crystal  symmetry  functional  remark  result
InSbSe3  #36  r²SCAN and r²SCAN+rVV10  signs depend on the cell's orientation  ionic contribution to the clamped EO tensor element r33 -9.04 pm/V; ionic contribution to the clamped EO tensor element r51 8.29 pm/V; ionic contribution to the clamped EO tensor element r13 5.96 pm/V; ionic contribution to the clamped EO tensor element r23 -1.43 pm/V; ionic contribution to the clamped EO tensor element r42 -0.78 pm/V
BaAg2ScSe4  I222  r²SCAN+rVV10  -  Im ε_inter at ħω = 3 eV 4.5; Im ε_inter at ħω = 5 eV 5.2